First-principles data

Q: What does r²SCAN give for Fe$_{2}$PtAu (Pmmm, orthorhombic)?
A: The magnetic moment on the iron atom is 3.21 μ_B, the magnetic moment on the platinum atom is 0.40 μ_B and the magnetic moment on the gold atom is 0.09 μ_B.

Task: estimate the r²SCAN result for PaPuS3 (Pnma).
Answer: magnetic moment on the protactinium atom 1.01 μ_B and magnetic moment on the plutonium atom 4.98 μ_B

Task: estimate the r2SCAN+U result for Cu$_{2}$MgMn$_{4}$(PO$_{4}$)$_{6}$ (C2, monoclinic).
Answer: magnetic moment on the copper atom -0.75 μ_B

Q: What does r2SCAN+rVV10 give for Rb$_{3}$La$_{3}$PaS$_{8}$ (R$\bar{3}$m, rhombohedral)?
A: The magnetic moment on the protactinium atom is 0.90 μ_B.

Task: estimate the r²SCAN result for CoSi64 (P-43m).
Answer: magnetic moment on the cobalt atom 1.13 μ_B

Task: estimate the r2SCAN+U result for Ra$_{2}$NiNpO$_{6}$ (Fm$\bar{3}$m, cubic).
Answer: magnetic moment on the nickel atom 1.67 μ_B and magnetic moment on the neptunium atom 1.20 μ_B

Task: estimate the r2SCAN+rVV10 result for Tl$_{3}$GdI$_{6}$ (C2, monoclinic).
Answer: magnetic moment on the gadolinium atom 7.01 μ_B

Q: What does r²SCAN give for Ni$_{3}$Rh$_{3}$Ga (R$\bar{3}$, rhombohedral)?
A: The magnetic moment on the nickel atom is 0.82 μ_B and the magnetic moment on the rhodium atom is 0.50 μ_B.

Task: estimate the r²SCAN result for Cs$_{2}$CdU$_{3}$O$_{12}$ (R$\bar{3}$m, rhombohedral).
Answer: magnetic moment on the uranium atom 0.05 μ_B

Q: What does r²SCAN give for TlCuUS3 (Cmcm)?
A: The magnetic moment on the copper atom is -0.04 μ_B and the magnetic moment on the uranium atom is 1.94 μ_B.

Task: estimate the r²SCAN result for Ba$_{2}$ScGeO$_{6}$ (Fm$\bar{3}$m, cubic).
Answer: magnetic moment on the oxygen atom 0.16 μ_B

Q: What does r²SCAN give for HfZrFe10 (Pmmm)?
A: The magnetic moment on the hafnium atom is -0.51 μ_B and the magnetic moment on the zirconium atom is -0.62 μ_B.

Q: What does r2SCAN+U give for RbIn$_{2}$CrF$_{6}$ (Pnnm, orthorhombic)?
A: The magnetic moment on the chromium atom is 2.42 μ_B.

Task: estimate the r²SCAN result for HfTiP (Pnma, orthorhombic).
Answer: magnetic moment on the titanium atom 0.13 μ_B

Q: What does r2SCAN+U+rVV10 give for Cs$_{3}$VBr$_{7}$ (P4/mbm, tetragonal)?
A: The magnetic moment on the vanadium atom is 1.08 μ_B.

Task: estimate the r²SCAN result for Fe$_{5}$Pt (P4/mmm, tetragonal).
Answer: magnetic moment on the platinum atom 0.56 μ_B

Task: estimate the r²SCAN result for Ni$_{2}$IrSi (Fmmm, orthorhombic).
Answer: magnetic moment on the iridium atom 0.17 μ_B

Task: estimate the r²SCAN result for La$_{2}$Fe$_{3}$Al$_{9}$ (C2/c, monoclinic).
Answer: magnetic moment on the lanthanum atom -0.03 μ_B

Q: What does r2SCAN+rVV10 give for Ba4ZnIn (P4/mmm)?
A: The magnetic moment on the zinc atom is -0.07 μ_B and the magnetic moment on the indium atom is 0.10 μ_B.

Task: estimate the r²SCAN result for AgCuInCl6 (C2).
Answer: magnetic moment on the silver atom 0.05 μ_B and magnetic moment on the copper atom 0.57 μ_B

Q: What does r²SCAN give for NiIr$_{6}$Ga$_{5}$ (Immm, orthorhombic)?
A: The magnetic moment on the nickel atom is 1.04 μ_B.

Task: estimate the r²SCAN result for Na₂MnInSe₄ (P2/m, #10).
Answer: magnetic moment on the manganese atom 4.04 μ_B

Q: What does r²SCAN give for MnCoRh$_{2}$ (P4/mmm, tetragonal)?
A: The magnetic moment on the manganese atom is 3.89 μ_B, the magnetic moment on the cobalt atom is 2.41 μ_B and the magnetic moment on the rhodium atom is 0.98 μ_B.

Q: What does r²SCAN give for Fe$_{2}$B (Fddd, orthorhombic)?
A: The magnetic moment on the boron atom is -0.16 μ_B.

Task: estimate the r²SCAN result for CePtCd (P$\bar{6}$2m, hexagonal).
Answer: magnetic moment on the cerium atom 1.00 μ_B

Q: What does r²SCAN give for Sr$_{2}$PtRuO$_{6}$ (C2/m, monoclinic)?
A: The magnetic moment on the platinum atom is -0.30 μ_B and the magnetic moment on the ruthenium atom is 1.37 μ_B.

Task: estimate the r2SCAN+U result for Ca$_{6}$Fe$_{7}$V$_{3}$O$_{24}$ (I$\bar{4}$3d, cubic).
Answer: magnetic moment on the vanadium atom 0.05 μ_B

Task: estimate the r²SCAN result for VS$_{2}$ (I$\bar{4}$m2, tetragonal).
Answer: magnetic moment on the vanadium atom 1.04 μ_B

Q: What does r²SCAN give for Ag$_{2}$MgF$_{5}$ (Pbcn, orthorhombic)?
A: The magnetic moment on the silver atom is 0.31 μ_B.

Task: estimate the r²SCAN result for Cs$_{2}$BaZn$_{3}$F$_{12}$ (R$\bar{3}$m, rhombohedral).
Answer: magnetic moment on the zinc atom 0.22 μ_B

Q: What does r2SCAN+U+rVV10 give for K$_{2}$VBr$_{2}$Cl$_{4}$ (I4/m, tetragonal)?
A: The magnetic moment on the vanadium atom is 0.98 μ_B.

Q: What does r2SCAN+rVV10 give for Cs₃La₂CeSe₆ (C2/m, #12)?
A: The magnetic moment on the cerium atom is 1.02 μ_B.